{"compound": "Hg₆ZnCd₅Se₄Te₈", "space_group": "#42", "method": "PBEsol", "unit cell volume [Å³]": 3053, "number of atoms in the cell": 96}
{"compound": "CuAl₄GaO₈", "space_group": "#160", "method": "HSEsol", "unit cell volume (hexagonal axes) [Å³]": 387.8, "number of formula units Z": 3}
{"compound": "TaRu₂Cu", "space_group": "#225", "method": "LDA", "unit cell volume (Z = 4) [Å³]": 219.4}
{"compound": "ZrHf₂S₂Se₄", "space_group": "#156", "method": "rVV10", "unit-cell volume [Å³]": 223.6, "number of formula units Z": 1, "volume per atom [Å³]": 24.84}
{"compound": "ZrNiSi", "space_group": "#74", "method": "HISS", "volume of the unit cell [Å³]": 169.4, "number of atoms in the cell": 12}
{"compound": "RbScTiO₄", "space_group": "#11", "method": "r2SCAN+rVV10", "cell volume [Å³]": 214.3, "number of formula units Z": 2}
{"compound": "ThCd₂", "space_group": "#191", "method": "MACE-MPA-0 (machine-learned potential)", "volume of the unit cell [Å³]": 77.21, "number of atoms in the cell": 3, "volume per atom [Å³]": 25.74}
{"compound": "FeTa4Te4", "space_group": "Ibam", "method": "r2SCAN+rVV10", "volume of the unit cell (Z = 4) [Å³]": 942.8}
{"compound": "Ta₂NiSi₂", "space_group": "#12", "method": "PBEsol", "cell volume (Z = 2) [Å³]": 138.3, "volume per atom [Å³]": 13.83}
{"compound": "Zr₂AlN MAX phase", "method": "PET-OMat-S (machine-learned potential)", "unit cell volume [Å³]": 132.6, "number of atoms in the cell": 8, "volume per atom [Å³]": 16.57}
{"compound": "Cs2GaH3", "space_group": "P-3m1", "method": "HSEsol", "cell volume [Å³]": 306.0, "number of formula units Z": 2}
{"compound": "Ca₂AgBiTe₄", "space_group": "#10", "method": "r2SCAN+rVV10", "volume of the conventional unit cell (Z = 1) [Å³]": 247.4}
{"compound": "KNaHgTe₂", "space_group": "#119", "method": "r2SCAN+rVV10", "cell volume V (10 atoms) [Å³]": 325.7}
{"compound": "CaF2", "space_group": "Fm-3m", "method": "LDA", "unit cell volume (Z = 4) [Å³]": 151.1, "volume per atom [Å³]": 12.59}
{"compound": "Li₂NpCl₆", "space_group": "#136", "method": "r2SCAN+U", "volume of the conventional unit cell [Å³]": 437.8, "number of formula units Z": 2}
{"compound": "NaLiZnO2", "space_group": "P3m1", "method": "r2SCAN", "unit cell volume [Å³]": 53.50, "number of formula units Z": 1}
{"compound": "Ca₂BiNbO₆", "space_group": "#123", "method": "PBE", "volume of the unit cell [Å³]": 151.7, "number of formula units Z": 1}
{"compound": "B1 yttrium monosulfide", "method": "r2SCAN", "volume of the unit cell (Z = 4) [Å³]": 168.8, "volume per atom [Å³]": 21.10}
{"compound": "Zr₂Fe₃W", "space_group": "#166", "method": "r2SCAN", "unit-cell volume (hexagonal axes, Z = 3) [Å³]": 284.5, "volume per atom [Å³]": 15.80}
{"compound": "OsOF3", "space_group": "P42/mnm", "method": "r2SCAN+rVV10", "cell volume V (20 atoms) [Å³]": 250.2}
{"compound": "BaSbO₃", "space_group": "#148", "method": "HSE06", "conventional cell volume (hexagonal axes) [Å³]": 455.1, "number of formula units Z": 6, "volume per atom [Å³]": 15.17}
{"compound": "NaIOF2", "space_group": "Cmc21", "method": "r2SCAN", "volume of the conventional unit cell [Å³]": 358.8, "number of atoms in the cell": 20}
{"compound": "PdF3", "space_group": "P-31c", "method": "r2SCAN", "unit cell volume [Å³]": 203.8, "number of atoms in the cell": 16, "volume per atom [Å³]": 12.74}
{"compound": "stannic oxide", "space_group": "#180", "method": "SG4", "cell volume [Å³]": 205.1, "number of atoms in the cell": 9, "volume per atom [Å³]": 22.79}
{"compound": "ScNb₅Ga₂Si₂", "space_group": "#38", "method": "r2SCAN", "cell volume V (20 atoms) [Å³]": 333.2}
{"compound": "NaBiHf₂O₆", "space_group": "#44", "method": "HSE06", "unit-cell volume [Å³]": 264.4, "number of atoms in the cell": 20}
{"compound": "B2 PdCu", "space_group": "#221", "method": "PET-OMAD-S (machine-learned potential)", "unit cell volume [Å³]": 25.97, "number of atoms in the cell": 2}
{"compound": "Mg3Hg2Se5", "space_group": "I-4m2", "method": "r2SCAN+rVV10", "cell volume (20 atoms) [Å³]": 543.8, "volume per atom [Å³]": 27.19}
{"compound": "hexagonal diamond Si", "space_group": "P63/mmc", "method": "r2SCAN", "unit cell volume (4 atoms) [Å³]": 80.46}
{"compound": "iridarsenite (iridium diarsenide)", "method": "PET-OMAD-S (machine-learned potential)", "volume of the conventional unit cell [Å³]": 209.9, "number of formula units Z": 4}
{"compound": "SiAsS", "space_group": "#52", "method": "HSE06+D3", "unit cell volume (Z = 8) [Å³]": 530.2, "volume per atom [Å³]": 22.09}
{"compound": "GaInAsSb", "space_group": "#25", "method": "PBE", "unit-cell volume [Å³]": 119.4, "number of formula units Z": 1}